First-principles data

cubic perovskite BaNbO₃ (100) by RPBE => E_ads(C) from RPBE 4.60 eV